DFT results

crystal  symmetry  system  theory  remark  result
HfTiC  R-3m  2 + 2 superlattice  r2SCAN  -  computed band gap 0.00 eV
Sr3VPO8  R-3m  disordered solid solution  HSE06  -  computed band gap 5.39 eV
Np2Rh2In  P4/mbm  -  r2SCAN  -  largest spin moment within a sphere 3.42 μB; best other order less best altermagnet -160 meV per magnetic atom
KHg2AlS4  I222  -  r2SCAN  -  lattice constant a 6.452 Å; lattice constant b 7.592 Å; lattice constant c 8.538 Å; density 4.729 g/cm³; mean distance to the nearest neighbour 2.435 Å; mean distance from Hg to its 2 nearest neighbours 2.374 Å
HfZrPdCu  Amm2  -  r2SCAN  -  electrons per atom (filled shells, Cu 3d) 9.6; band centre from the Fermi level (filled shells, Cu 3d) -3.60 eV
Rb4K3O2I3  Immm  -  r2SCAN+rVV10  -  volume 34.6 Å³ per atom
InAl2Sb3  Cc  mobile electrons  r2SCAN + spin-orbit coupling  -  Seebeck coefficient at 600 K (doping 1e+18 per cm³) -612 μV/K; Seebeck coefficient at 600 K (doping 1e+19 per cm³) -416 μV/K; Seebeck coefficient at 600 K (doping 1e+20 per cm³) -230 μV/K; Seebeck coefficient at 600 K (doping 1e+21 per cm³) -90 μV/K
VPt2 in contact with InAlAs2(001)  -  -  r2SCAN with HSE06 band edges  this method failed its lab check  electron barrier 0.69 eV; hole barrier 0.67 eV